MgLa2 (I4/mmm) was studied in r²SCAN, where its elastic modulus c11 equals 48.3 GPa, its elastic modulus c12 equals 17.3 GPa, its elastic modulus c13 equals 24.5 GPa, its elastic modulus c33 equals 37.1 GPa, its elastic modulus c44 equals 33.0 GPa and its elastic modulus c66 equals 26.5 GPa.

perovskite gadolinium orthogallate (at 300 K) was studied in r²SCAN, where its phonon thermal conductivity along the a axis equals 6.0 W/(m·K), its LTC along the b-axis equals 7.3 W/(m·K) and its lattice thermal conductivity along [001] equals 7.3 W/(m·K).

Within r2SCAN+rVV10 with HSE06 band edges, cubic BAs(110) grown on orthorhombic ScAlN2(110) [wurtzite (10-10)] is found to have a valence band offset (BAs relative to ScAlN2) of 2.56 eV and a conduction band offset (BAs relative to ScAlN2) of 0.11 eV.

Within rMS-RPBEl, NiTlF6 (R-3) is found to have a net spin moment of 0.12 μB per atom.